First-principles data

Within r2SCAN (on a learned potential's structures, which DFT didn't relax again where its forces were small, with any size correction from that potential's own relaxations), Ca3Ga2O6 in Pmc21 (remark: here with no correction for the supercell's size) is found to have a migration barrier for interstitial Cu along the easiest path of 1.359 eV.